Simulation summary

We ran MACE-MPA-0 (machine-learned potential) on L12 Fe₃Pt in Pm3̄m and found that its unit cell volume is 52.34 Å³ and its number of atoms in the cell is 4.

We ran PET-OMat-S (machine-learned potential) on ordered Hf₀.₅Ti₀.₅VGe in I4mm and found that its cell volume V is 191.5 Å³ and its number of atoms in the cell is 12.

When KLaTi2O6 in Imm2 is calculated with HSE06, the conventional cell volume is 236.2 Å³ and the number of atoms in the cell is 20.

We ran PET-OMat-S (machine-learned potential) on the Ta-Au compound TaAu₂ in P6₃/mmc and found that its cell volume (Z = 2) is 107.7 Å³.

We ran PBEsol on ordered ScTe₀.₅S₀.₅ in P6₃/mmc and found that its unit cell volume (8 atoms) is 161.6 Å³ and its volume per atom is 20.20 Å³.

When lithium aluminum disulfide in R3m is calculated with PET-OMat-S (machine-learned potential), the volume of the unit cell (hexagonal axes) is 241.4 Å³ and the number of formula units Z is 3.

We ran PBEsol on YPt2Al3 in P6/mmm and found that its cell volume (Z = 1) is 103.3 Å³.

When Cl2 F6 K3 Ru1 in P3̄m1 is calculated with r2SCAN, the unit cell volume (Z = 1) is 236.3 Å³.

We ran EAM (force field) on L10 AgPd and found that its conventional cell volume is 31.39 Å³ and its number of formula units Z is 1.

We ran r2SCAN on the cadmium mercury telluride Cd₂HgTe₃ in Imm2 and found that its unit cell volume is 424.0 Å³, its number of atoms in the cell is 12 and its volume per atom is 35.33 Å³.

We ran r2SCAN on the sodium lithium aluminum hydride NaLi₂AlH₆ in P3̄ and found that its unit cell volume (Z = 2) is 196.4 Å³.

We ran MACE-MPA-0+D3(BJ) (machine-learned potential) on Bi3SbSi2O10 in P1 and found that its unit-cell volume (Z = 1) is 223.5 Å³.

We ran PBEsol on the titanium cobalt silicide TiCoSi in Pnma and found that its unit cell volume (12 atoms) is 151.6 Å³.

We ran LDA on C1 Mo1 N2 Nb2 in Amm2 and found that its unit cell volume is 125.2 Å³, its number of atoms in the cell is 12 and its volume per atom is 10.43 Å³.

When the rubidium copper silicide Rb₃CuSi₄ in Pmmn is calculated with r2SCAN, the unit cell volume is 493.0 Å³ and the number of atoms in the cell is 16.

When the indium gallium aluminum phosphide In₃Ga₂AlP₆ in C2 is calculated with PBEsol, the cell volume (Z = 2) is 544.3 Å³.

When the Y-Mg-Ni compound YMgNi₂ in Fm3̄m is calculated with r2SCAN, the unit cell volume (16 atoms) is 266.1 Å³.

We ran r2SCAN on the yttrium cobalt silicide YCoSi₂ in Cmcm and found that its unit cell volume (Z = 4) is 255.4 Å³.

We ran revTPSS on fcc palladium and found that its cell volume (4 atoms) is 58.37 Å³.

We ran PBEsol on Ge1 O4 V1 in I4₁md and found that its unit-cell volume is 230.1 Å³ and its number of formula units Z is 4.

When the indium silicide InSi in F4̄3m is calculated with r2SCAN, the volume of the unit cell is 220.9 Å³ and the number of atoms in the cell is 8.

When the scandium tin oxide ScSnO in P4/nmm is calculated with r2SCAN, the unit-cell volume (Z = 2) is 108.8 Å³ and the volume per atom is 18.14 Å³.

We ran HSE06 on sodium ditelluride in P6₃/mmc and found that its unit cell volume (8 atoms) is 258.2 Å³.

We ran r2SCAN on the scandium titanium ruthenium oxide ScTiRuO₆ in P3̄1c and found that its unit cell volume is 199.6 Å³, its number of atoms in the cell is 18 and its volume per atom is 11.09 Å³.

We ran r2SCAN on the Co-Sn compound Co₃Sn₂ in R3̄m and found that its volume of the conventional unit cell (hexagonal axes, 30 atoms) is 472.8 Å³.

We ran PBEsol on Pt4Zn11Al in I4/mmm and found that its cell volume V (32 atoms) is 443.2 Å³ and its volume per atom is 13.85 Å³.

We ran vdW-DF-cx on Eu1 K1 P1 Se4 in P2₁/m and found that its conventional cell volume (Z = 2) is 393.4 Å³.

We ran r2SCAN+rVV10 on ordered CuAlTe₀.₅S₁.₅ in C2 and found that its conventional cell volume is 321.9 Å³ and its number of atoms in the cell is 16.

We ran r2SCAN+rVV10 on the barium tungsten titanium oxide Ba₂WTiO₆ in Fm3̄m and found that its volume of the conventional unit cell is 516.4 Å³ and its number of atoms in the cell is 40.

We ran r2SCAN on Sm2Au9Al14 in I4/mmm and found that its unit cell volume is 937.5 Å³ and its number of formula units Z is 2.

We ran r2SCAN+rVV10 on As1 Cs2 I6 Na1 in Fm3̄m and found that its volume of the conventional unit cell is 1662 Å³, its number of formula units Z is 4 and its volume per atom is 41.56 Å³.

We ran r2SCAN+U on Fe1 O4 Si1 Zn1 in Cmcm and found that its unit cell volume (28 atoms) is 299.3 Å³.